Simulation summary

Within DFT-LDA, Zn₂MgO₃ in No. 156 (remark: doubtful) is found to have a directional harmonic mean hole mass ⟨1/mh*⟩⁻¹ of 0.647 m_0.